Calculated properties

Within r2SCAN, CdSb (Pbca) is found to have a unit cell volume of 470.6 Å³ and a number of atoms in the cell of 16. Within r²SCAN+SOC, Ir4Hg3Si (I4/mmm) is found to have a conventional cell volume of 256.6 Å³, a number of atoms in the cell of 16 and a volume per atom of 16.04 Å³. Within r2SCAN, C15 TaV$_2$ (Fd$\bar{3}$m) is found to have a volume of the unit cell of 358.0 Å³ and a number of atoms in the cell of 24. Y$_2$CSe (R$\bar{3}$m) was studied in PBEsol, where its unit cell volume (hexagonal axes, 12 atoms) equals 234.0 Å³. InCoGaF$_6$ (C2) was studied in PET-OMat-S (machine-learned potential), where its volume of the conventional unit cell (Z = 2) equals 299.9 Å³. Within MACE-MPA-0 (machine-learned potential), K$_2$TaNbO$_6$ (C2) is found to have a cell volume V (20 atoms) of 331.4 Å³. GeW$_2$O$_7$ (P$\bar{1}$) was studied in r²SCAN+U+rVV10, where its cell volume V equals 428.4 Å³, its number of atoms in the cell equals 40 and its volume per atom equals 10.71 Å³. Within SevenNet-l3i5 (machine-learned potential), YRu$_4$As$_6$P$_6$ (R$\bar{3}$) is found to have a unit-cell volume (hexagonal axes, 51 atoms) of 864.2 Å³. Within r2SCAN, Sc$_4$MgAgGa$_2$ (R$\bar{3}$m) is found to have a unit cell volume (hexagonal axes, Z = 3) of 475.4 Å³. Au$_4$NCl (I$\bar{4}$m2) was studied in r2SCAN, where its unit-cell volume equals 222.9 Å³, its number of formula units Z equals 2 and its volume per atom equals 18.58 Å³. ordered HfSe$_{0.5}$S$_{2.5}$ (Pm) was studied in HSE06+D3, where its unit cell volume (16 atoms) equals 319.4 Å³ and its volume per atom equals 19.96 Å³. Sc$_{10}$FeRu (P$\bar{1}$) was studied in HISS, where its volume of the conventional unit cell (12 atoms) equals 266.9 Å³. Within PET-OMat-S (machine-learned potential), B27 TiSi is found to have a volume of the conventional unit cell (8 atoms) of 119.6 Å³. Within r²SCAN+rVV10, high-temperature BaSiO$_3$ is found to have a unit cell volume (Z = 4) of 315.6 Å³ and a volume per atom of 15.78 Å³. Ga3Te4 (C2/m) was studied in PBEsol, where its cell volume V equals 384.9 Å³, its number of formula units Z equals 2 and its volume per atom equals 27.49 Å³. Ta$_2$CoNi$_5$Al$_4$ (I4/mmm) was studied in r2SCAN, where its cell volume V (Z = 2) equals 297.4 Å³ and its volume per atom equals 12.39 Å³. Within PBE, MoAg (R-3m) is found to have a cell volume (hexagonal axes, 6 atoms) of 98.85 Å³. Pt$_4$CoAl$_5$ (P4/mmm) was studied in r²SCAN+rVV10, where its unit cell volume equals 137.6 Å³ and its number of atoms in the cell equals 10. Sn4S5Te3 (P3m1) was studied in rev-vdW-DF2, where its unit cell volume equals 313.7 Å³ and its number of formula units Z equals 1. Sc$_2$HfAs$_3$ (I4/mmm) was studied in SCAN+rVV10, where its cell volume V (12 atoms) equals 238.1 Å³. Sn$_2$PbGeSe$_2$Te$_2$ (Pm) was studied in optB86b-vdW, where its volume of the unit cell (Z = 1) equals 233.0 Å³. Within PET-OMAD-S (machine-learned potential), Mg$_3$Hg (Pm$\bar{3}$m) is found to have a cell volume of 82.98 Å³ and a number of formula units Z of 1. Within r2SCAN, Si$_{16}$C$_{16}$HCl (P3m1) is found to have a volume of the unit cell of 362.8 Å³ and a number of formula units Z of 1. K2SnHfSe4 (P2/m) was studied in mBEEF, where its conventional cell volume (Z = 1) equals 227.7 Å³. Within PET-OMat-S (machine-learned potential), CoMn (R-3m) is found to have a cell volume V (hexagonal axes, 12 atoms) of 129.4 Å³. Within r2SCAN, LaCrS3 (Cmcm) is found to have a volume of the conventional unit cell of 402.6 Å³ and a number of atoms in the cell of 20. TiCd2 (P6/mmm) was studied in optB86b-vdW, where its unit cell volume equals 57.39 Å³ and its number of formula units Z equals 1. Within r2SCAN, YZrCu$_4$Si$_4$ (P4/mmm) is found to have a volume of the unit cell (Z = 1) of 148.9 Å³. Within r²SCAN+rVV10, MgCd$_2$BeS$_4$ (Pc) is found to have a unit cell volume of 339.5 Å³ and a number of atoms in the cell of 16. Within r2SCAN, Ba$_6$AmO$_8$ (Fm$\bar{3}$m) is found to have a conventional cell volume (60 atoms) of 1293 Å³ and a volume per atom of 21.55 Å³. alpha-V$_2$O$_5$ was studied in PET-MAD-S 1.6 (machine-learned potential), where its unit-cell volume (14 atoms) equals 181.3 Å³. Within PBEsol, In4Ge2TeS (I-4) is found to have a volume of the unit cell of 476.9 Å³, a number of atoms in the cell of 16 and a volume per atom of 29.81 Å³.